Simulation summary

[r2SCAN shifted to the HSE06 gap] C2 Na1 O6 Ru1 (R-3, no. 148): computed onset above band gap = 0.09 eV, onset of direct absorption at 10 per μm = 2.67 eV, direct absorption at 589 nm = 0.00 per μm, efficiency of an ideal solar cell 0.5 μm thick by direct absorption = 8.9 %
[the study of doping limits (r2SCAN, against HSE06's band edges)] CdGeO3 ilmenite (R-3, no. 148): n-type doping limit below the conduction-band bottom = -0.70 eV, p-type doping limit above the valence-band top = 1.36 eV
[an estimate of Ce³⁺'s light (r2SCAN+U ΔSCF and a learned potential's force constants)] strontium gallium tantalum oxide (SrGaTaO5) (C2/c, no. 15): estimated Stokes shift of Ce³⁺ = 0.44 eV, estimated width of each of Ce³⁺'s two emission bands at 300 K = 278 meV
[MPB, on r2SCAN+rVV10 with the gap of HSE06] wurtzite BeSe: shortest wavelength at which a waveguide's dispersion is anomalous = 572 nm
[HSE] Mo1 S2 Te6 W3 (Pmm2, no. 25), neutral sulfur antisite on the molybdenum site, supercell size: 48 atoms, reference: pure elements (remark: doubtful: it includes the strain energy of another functional's geometry): formation energy = 4.80 eV
[GGA-PBEsol] titanium nitride (Ti4N5) (I4/m, no. 87), (001)-oriented surface: work function = 4.01 eV
[HSE06 + SOC] InAs1−xPx (x = 0.4375)/InAs heterojunction, (001) orientation, at the in-plane lattice constant of GaSb: electron barrier from the first layer into the second = -0.202 eV, hole barrier from the first layer into the second = -0.100 eV, computed first layer's gap = 0.565 eV, computed second layer's gap = 0.263 eV
[r²SCAN] turquoise (CuAl6(PO4)4(OH)8·4H2O): elastic constant (C45) = 7.5 GPa, elastic constant (C46) = 10.7 GPa, elastic constant (C56) = 6.4 GPa
[r²SCAN] strontium chromium tin arsenide (SrCrSnAs2) (P4/nmm, no. 129): computed band gap = 0.00 eV
[r²SCAN] erbium gallium sulfide (Er3GaS6) (Cmc21, no. 36), calculated at 600 K: lattice thermal conductivity = 1.7 W/(m K), isotopically pure lattice thermal conductivity = 1.7 W/(m K), lattice thermal conductivity in 100 nm grains = 1.2 W/(m K), lattice thermal diffusivity = 0.92 mm²/s, isochoric heat capacity = 1.82 MJ/(m³ K), heat capacity weighted anharmonic linewidth percent of frequency = 3.5
[r²SCAN] orthorhombic TiNiSi (remark: without LO-TO splitting): highest zone-center phonon = 434 cm-1
[r2SCAN+rVV10] Al1 Ba2 Bi1 S4 Se1 (Pnma, no. 62), (010)-oriented surface: surface energy = 0.55 J/m2
[r²SCAN] titanium tantalum silicide (Ti2Ta3Si4) (P21/c, no. 14): formation energy = -0.69 eV/atom
[r2SCAN + SOC] silver aluminum sulfide (AgAlS2) (R-3m, no. 166), CB electrons: Seebeck coefficient at 900 K (doping 1e+18 per cm³) = -663 μV/K, Seebeck coefficient at 900 K (doping 1e+19 per cm³) = -465 μV/K, Seebeck coefficient at 900 K (doping 1e+20 per cm³) = -270 μV/K, Seebeck coefficient at 900 K (doping 1e+21 per cm³) = -104 μV/K
[PET-OMat-S (machine-learned potential)] Ba1 S1 Se2 (P-421m, no. 113), under uniaxial strain of -3% in the [100] direction: volume = 28.9 Å³/atom
[r²SCAN] intermetallic HfIrSn (P-62m, no. 189): colour CIELAB (L*) = 75, colour CIELAB (a*) = -1, colour CIELAB (b*) = 0.00, colour CIELAB (C*) = 1
[r2SCAN+rVV10] a-P–Se (12 at.% P and 88 at.% Se) (remark: a learned potential made the glass): electronic dielectric constant = 7.60, static dielectric constant = 10.2
[r²SCAN] calcium copper zinc germanide (Ca2Cu3ZnGe4) (P-4m2, no. 115): quadrupole coupling size (Zn) = 3.95 MHz, highest NQR line (Zn) = 1.18 MHz
[MACE-MPA-0 (machine-learned potential)] zirconium palladium cobalt silicide (ZrPd2CoSi4) (Pm, no. 6) (remark: doubtful: it relaxed to a cell whose proportions differ from the given one's by over 8%): bulk modulus = 129 GPa
[r2SCAN+U] copper magnesium zinc oxide (CuMg14ZnO16) (Pmmm, no. 47): energy above hull = 18 meV/atom, density = 4.03 g/cm³
[HSE] O4 Si1 V1 (Cmcm, no. 63): computed band gap = 3.49 eV
[r2SCAN+DMFT at 600 K with a fixed double counting, paramagnetic] Ni3Pd5 (P4/mmm): paramagnet's gap by DMFT = 0.0 eV, largest instantaneous local moment along one axis by DMFT = 1.06 μB, paramagnet's largest lasting local moment along one axis by DMFT = 0.63 μB
[r2SCAN+D3(BJ)] body-centered cubic SF6 (remark: without LO-TO splitting): highest zone-center phonon = 873 cm-1
[r²SCAN] intermetallic Zr2PtAu3 (P4mm, no. 99): bulk modulus = 172 GPa